IrNi3 (space group I4/mmm, no. 139) by DFT-r2SCAN => Ir local moment 0.76 μ_B
MnAgCaCl6 (space group P-31c, no. 163) by r2SCAN+U => Ag local moment -0.20 μ_B, Mn local moment 4.18 μ_B, Cl local moment -0.04 μ_B
IrRuTaSc (space group F-43m, no. 216) by DFT-r2SCAN => Sc local moment -0.04 μ_B, Ru local moment 0.47 μ_B, Ir local moment 0.24 μ_B
Mn4ZnCu3O12 (space group Im-3, no. 204) by r2SCAN+U => Cu local moment -0.62 μ_B, Mn local moment 2.56 μ_B, O local moment -0.07 μ_B
RhEuH5 (space group P212121, no. 19) by DFT-r2SCAN => Eu local moment 6.60 μ_B, Rh local moment 0.05 μ_B
IrRh4Y5 (space group P4/mmm, no. 123) by DFT-r2SCAN => Ir local moment 0.21 μ_B
PuScAcO6 (space group P-31c, no. 163) by DFT-r2SCAN => Pu local moment 2.04 μ_B, O local moment -0.07 μ_B
NaEu4S5 (space group I4/m) by r2SCAN+rVV10 => Eu local moment 6.65 μ_B
MnCu5Zn8 (space group C2) by DFT-r2SCAN => Mn local moment 3.97 μ_B